First-principles data

A (31-1)-oriented surface of monoclinic ordered Hg0.5Cd0.5O (C2/m) (terminated by O over HgCd) was studied in r2SCAN, where its surface energy equals 0.56 J/m².